Simulation summary

[G₀W₀@r2SCAN] zinc cobalt oxide ZnCo₂O₄ (Fd3̄m): calculated smallest direct gap from G₀W₀, neglecting the electron–hole interaction = 2.51 eV
[G₀W₀@r2SCAN] SrZnO2 (Pnma): calculated smallest direct gap from G₀W₀, neglecting the electron–hole interaction = 4.46 eV